According to SevenNet-0 (machine-learned potential), TiMo (space group Cmmm) has a unit-cell volume (Z = 2) of 64.22 Å³.

According to r2SCAN, ZnAu2Mg2 (space group Immm) has a unit cell volume (10 atoms) of 184.9 Å³.

At the AM05 level, ZnPd3 (space group R-3m) shows a cell volume (hexagonal axes, 12 atoms) of 170.0 Å³.

According to r2SCAN, Pb2Zn2BiSbF2 (space group P4mm) has a cell volume V (8 atoms) of 178.3 Å³.

According to r2SCAN, La2NS (space group R-3m) has a cell volume V (hexagonal axes) of 262.2 Å³ and a number of formula units Z of 3.

According to r2SCAN, Ba4GeTeBr2 (space group P2/m) has a unit-cell volume (8 atoms) of 330.3 Å³.

According to r2SCAN, Ti29TaN31 (space group P3m1) has a cell volume V of 580.7 Å³, a number of atoms in the cell of 61 and a volume per atom of 9.520 Å³.

At the MACE-MPA-0+D3(BJ) (machine-learned potential) level, Be2TeS (space group P2/m) shows a cell volume of 151.8 Å³ and a number of atoms in the cell of 8.

At the SOGGA11 level, BiCa4Sb3O14 (space group C2/m) shows a conventional cell volume (Z = 2) of 605.1 Å³.

According to r2SCAN+rVV10, Cd3BeS4 (space group I-42m) has a unit cell volume (Z = 2) of 348.3 Å³.

According to vdW-DF-C09, AlCu2Ir (space group F-43m) has a unit-cell volume of 203.7 Å³ and a number of atoms in the cell of 16.

According to LDA, Pt (space group Fm-3m) has a cell volume of 58.88 Å³, a number of atoms in the cell of 4 and a volume per atom of 14.72 Å³.

At the r2SCAN+SOC level, Hf2NbSn (space group Cmcm) shows a volume of the conventional unit cell (Z = 4) of 327.6 Å³.

According to vdW-DF2, Al7Ag2Y3 (space group R-3m) has a unit cell volume (hexagonal axes, Z = 3) of 733.8 Å³ and a volume per atom of 20.38 Å³.

At the rev-vdW-DF2 level, ZnBaF4 (space group Cmc2_1) shows a unit cell volume of 360.0 Å³ and a number of formula units Z of 4.

At the EAM (force field) level, PdPt2Ni9 (space group P4/mmm) shows a unit cell volume of 139.5 Å³ and a number of atoms in the cell of 12.